r2SCAN predicts that Nb5Se4 [I4/m] has a unit cell volume (18 atoms) of 340.9 Å³. r2SCAN gives CaInGaO4 [Pnma] a unit cell volume of 321.2 Å³ and a number of atoms in the cell of 28. PBEsol gives monoclinic Ru₂SbAsS₂ [P2₁, no. 4] a unit cell volume (12 atoms) of 204.9 Å³. r2SCAN gives monoclinic Rb₄Hg₂O [C2/m, no. 12] a unit cell volume (14 atoms) of 544.0 Å³. vdW-DF2 predicts that rhombohedral BaAl₂ZrO₆ [R3̄, no. 148] has a unit cell volume (hexagonal axes) of 467.1 Å³ and a number of atoms in the cell of 30. PBEsol predicts that tetragonal Cu₂ZnSnSe₄ [I4̄2m, no. 121] has a unit cell volume (16 atoms) of 363.5 Å³. LAK predicts that face-centered cubic Pd has a unit cell volume (4 atoms) of 65.48 Å³ and a volume per atom of 16.37 Å³. r2SCAN gives monoclinic LaTaN₃ [P2₁/c, no. 14] a unit cell volume (Z = 4) of 273.4 Å³ and a volume per atom of 13.67 Å³. r2SCAN gives WCo3 [Pm-3n] a unit cell volume of 94.76 Å³, a number of atoms in the cell of 8 and a volume per atom of 11.85 Å³. BLYP predicts that tetragonal YNi₂B₂C [I4/mmm, no. 139] has a unit cell volume (12 atoms) of 135.6 Å³. PBEsol gives tetragonal Pb₂GaBiO₆ [P4/mmm, no. 123] a unit cell volume of 134.8 Å³ and a number of formula units Z of 1. r2SCAN predicts that cubic Ta₂MoIr [Fm3̄m, no. 225] has a unit cell volume of 260.1 Å³ and a number of atoms in the cell of 16. r2SCAN+rVV10 gives orthorhombic In₂AlF₅ [Cmcm, no. 63] a unit cell volume (32 atoms) of 580.2 Å³. PBE gives orthorhombic NaBaP₃O₉ [P2₁2₁2₁, no. 19] a unit cell volume (56 atoms) of 829.4 Å³ and a volume per atom of 14.81 Å³. r2SCAN gives orthorhombic TaRh₆Sb [Pmmn, no. 59] a unit cell volume of 236.8 Å³ and a number of formula units Z of 2. revPBE predicts that Ti3NiSi8 [Cmmm] has a unit cell volume of 382.6 Å³ and a number of atoms in the cell of 24.